r²SCAN gives Sc₃Cu₇Zn₂ (R3̄m, #166) a reflectance dip wavelength of 450 nm and a reflectivity at the dip wavelength of 41 %.
r2SCAN with the gap of VASP's G0W0@r2SCAN, with independent particles predicts that SrLaCuGaO₅ (Cc, #9) (gap: G0W0, wavelength: 248, period: 100, width: 30, height: 150) has a refractive index n of the film at 248 nm of 2.11 and an extinction coefficient k of the film at 248 nm of 0.20.
r2SCAN with HSE06 band edges predicts that Al replacing Ge in Hf₃GeO₈ (I4̄2m, #121) has a (3+/2+) charge transition level above the VBM of 0.52 eV, a (3+/2+) charge transition level below the CBM of 5.87 eV, a (2+/+) charge transition level above the VBM of 0.69 eV, a (2+/+) charge transition level below the CBM of 5.69 eV, a (0/-) charge transition level above the VBM of 0.89 eV and a (0/-) charge transition level below the CBM of 5.49 eV.
r2SCAN with HSE06 band edges predicts that O vacancy in Ca2ZrTiSi2O10 (P-1) (site 2i at 0.27 0.39 0.11) (remark: further charges may be stable) has an emission FWHM at 300 K for hole capture in charge state +1 of 0.75 eV.